When Cs2Pd4U6S17 (P4/mnc) is calculated with DFT (r2SCAN), the cell volume is 1422 Å³ and the number of atoms in the cell is 58.